Calculated properties

Ag3RuCl2F6 in C2/m
functional: r²SCAN
net magnetic moment: 0.00 μB per formula unit

EuRh2As2 in I4/mmm
functional: GGA-PBEsol
remark: other calculations of this phase find no net moment
net magnetic moment: 6.98 μB per formula unit

Hf5Fe2Cu in P4/mmm
functional: r²SCAN
remark: the magnetic order is undecided
net magnetic moment: 1.81 μB per formula unit

LuTaO4 in P2_12_12
functional: HSE
net magnetic moment: 0.00 μB per formula unit

Lu2SnTe4 in Fd-3m
functional: r2SCAN+rVV10
net magnetic moment: 0.00 μB per formula unit

LuBiO4 in P4/nbm
functional: r2SCANh
net magnetic moment: 0.00 μB per formula unit

CaBi2ZrS6 in Fdd2
functional: r²SCAN
net magnetic moment: 0.00 μB per formula unit

Mo2Be3B2 in C2/m
functional: r²SCAN
net magnetic moment: 0.00 μB per formula unit

V4CdO10 in C2/m
functional: PBE+U
remark: another spin order may be lower
net magnetic moment: 2.00 μB per formula unit

MnWSiS6 in P2_1/m
functional: r2SCAN+rVV10
net magnetic moment: 0.00 μB per formula unit

SrTa2O6 in P-31m
functional: r²SCAN
net magnetic moment: 0.00 μB per formula unit

Cr2GaC in P6_3/mmc
functional: r²SCAN
net magnetic moment: 0.00 μB per formula unit

CeFeNi4 in Cmmm
functional: r²SCAN
net magnetic moment: 3.51 μB per formula unit

Li3UO4 in I4/mmm
functional: r2SCAN+U
net magnetic moment: 0.00 μB per formula unit

MnCo4Ni8 in C2/m
functional: HSE
net magnetic moment: 17.43 μB per formula unit

Sr2La2O5 in C2/m
functional: r²SCAN
net magnetic moment: 0.00 μB per formula unit